DFT results

Compound  Symmetry  Functional  Result
Ca3La  R-3m  r2SCAN  unit cell volume (hexagonal axes, Z = 3) 503.4 Å³
alpha-hafnium  -  PBEsol  unit cell volume 43.21 Å³; number of atoms in the cell 2
TaWN2  P-6m2  LDA  unit cell volume 40.65 Å³; number of atoms in the cell 4
Hg3STeSe  Cc  r2SCAN  unit cell volume 723.1 Å³; number of atoms in the cell 24
CoPdP  P4/nmm  r2SCAN  unit cell volume 74.52 Å³; number of formula units Z 2
Ga2BAs2Sb  Imm2  PBEsol  unit cell volume 250.6 Å³; number of formula units Z 2
Sc2ZrIn  Pmmm  r2SCAN  unit cell volume 92.47 Å³; number of atoms in the cell 4
BaCaZnNSb  P21/m  WC  unit cell volume 245.2 Å³; number of formula units Z 2
La2SbI2  R-3m  rev-vdW-DF2  unit cell volume (hexagonal axes, Z = 3) 580.6 Å³
Ti2Si2WC5  P3m1  PET-OMat-S (machine-learned potential)  unit cell volume 121.3 Å³; number of atoms in the cell 10
Zr2Cu  I4/mcm  r2SCAN  unit cell volume (12 atoms) 227.9 Å³
Ti2Cu3  I4/mmm  r2SCAN  unit cell volume 136.9 Å³; number of formula units Z 2; volume per atom 13.69 Å³
ZrWC2  R-3m  r2SCAN  unit cell volume (hexagonal axes) 137.9 Å³; number of atoms in the cell 12
La6OsPt2Cl3  C2/m  r2SCAN+rVV10  unit cell volume 681.4 Å³; number of formula units Z 2
Sn2Pb2CGe3  Pmm2  PBEsol  unit cell volume (Z = 1) 211.4 Å³
TlVHBr2  Pmn21  r2SCAN+U+rVV10  unit cell volume 505.8 Å³; number of atoms in the cell 20
Hf4AlC3  P63/mmc  PET-OMAD-S (machine-learned potential)  unit cell volume (16 atoms) 229.6 Å³; volume per atom 14.35 Å³
GaAlNP  P3m1  LAK  unit cell volume 62.04 Å³; number of atoms in the cell 4
TaCuTe5  Cmcm  LDA  unit cell volume 728.9 Å³; number of atoms in the cell 28; volume per atom 26.03 Å³
CoNb6  I4/mmm  r2SCAN  unit cell volume 235.6 Å³; number of formula units Z 2
LuVSe2  R-3m  r2SCAN  unit cell volume (hexagonal axes) 244.4 Å³; number of formula units Z 3
Ba2Ca2LiMg3Zn4  Pm  PBE  unit cell volume 316.2 Å³; number of atoms in the cell 12
ordered PdGe0.5Si0.5  Pmc21  PBE  unit cell volume 126.5 Å³; number of atoms in the cell 8
beta-Ag2Te  P21/c  r2SCAN  unit cell volume (12 atoms) 276.5 Å³
NaLi3Cl4  Pm-3m  PBEsol  unit cell volume (8 atoms) 143.3 Å³
YNiCoO4  P-1  r2SCAN+U  unit cell volume (28 atoms) 304.6 Å³; volume per atom 10.88 Å³
ordered Hg0.5Zn0.5Te  I-42d  SevenNet-0 (machine-learned potential)  unit cell volume (16 atoms) 526.9 Å³; volume per atom 32.93 Å³
Zr2Pt2S6TeSe  Cm  r2SCAN+D3(BJ)  unit cell volume 532.7 Å³; number of formula units Z 2
Ba2SnPbO6  Fm-3m  PBEsol  unit cell volume 592.8 Å³; number of atoms in the cell 40
ordered ZnSi0.75Ge0.25As2  C2  PBEsol  unit cell volume (32 atoms) 696.1 Å³
β-strontium disilicide  I41/amd  r2SCAN  unit cell volume 272.4 Å³; number of atoms in the cell 12
L10 CoPt  P4/mmm  MACE-MPA-0 (machine-learned potential)  unit cell volume (Z = 1) 27.05 Å³